| Compound | Symmetry | System | Theory | Result | measured |
|---|---|---|---|---|---|
| Ti3Al2O5 | P2_1/m, no. 11 | - | r2SCAN+U | energy of formation -2.68 eV/atom | - |
| ZnIrRuHf | F-43m, no. 216 | - | r²SCAN | interband ε2 (3 eV) 12; interband ε2 (5 eV) 15 | - |
| anorpiment (arsenic trisulfide) | - | - | r2SCAN+rVV10 | highest phonon frequency 395 cm-1; mean phonon frequency 208 cm-1; Debye temperature of the mean phonon frequency 399 K; widest phonon gap 106 cm-1; zero point energy 38.7 meV/atom; isochoric specific heat at 298 K 0.456 J/(g K) | As2S3 (amorphous): Debye temperature = 450 K (calorimetric, glass, from Cp-T curves up to Tg, ±50 K, heat capacity curves) |
| NbTi3O8 | Cmmm, no. 65 | - | r²SCAN | net moment 0.08 μB/atom | - |
| PaSc3S6 | P2_1/m, no. 11 | - | r²SCAN | computed band gap 0.00 eV | - |
| CoMn8 | I4/mmm, no. 139 | - | r²SCAN | mean Bader charge (Mn) 0.08 e; mean Bader charge (Co) -0.61 e | - |
| CuRbAsCl6 | C2, no. 5 | - | r2SCAN+rVV10 shifted to the HSE06 gap | refractive index at 589 nm (along b) 1.95; refractive index at 589 nm (at 5° from c) 1.95; refractive index at 589 nm (nearly perpendicular to the bc plane) 2.06 | - |
| RhSiTe | P2_1/c, no. 14 | - | HSEsol, of the electrons alone, at long wavelengths | birefringence 0.497; refractive index 4.206 | - |
| Ru2LaSiAs | I4mm, no. 107 | +1% biaxial strain in the (001) plane, other dimensions held | r²SCAN | mean distance to the nearest neighbour 2.581 Å; shortest distance from Si to its first shell of neighbours 2.380 Å; longest distance from Si to its first shell of neighbours 2.380 Å | - |
| Np3ThNa4S8 | R-3m, no. 166 | - | r²SCAN | computed band gap with spin-orbit coupling 0.00 eV | - |
| SnPt4Ni3(114) slab | I4/mmm, no. 139 | SnPt4Ni3-terminated, with SnPt4Ni3 beneath | r²SCAN | outer atoms move out from slab middle (Pt) -0.06 Å; outer atoms move out from slab middle (Ni) -0.05 Å; outer atoms move out from slab middle (Sn) 0.21 Å | - |
| Co2ZrSi2 | I4/mmm, no. 139 | - | r²SCAN | superconducting temperature at other mu star (0.10) 0.00 K; superconducting temperature at other mu star (0.16) 0.00 K | - |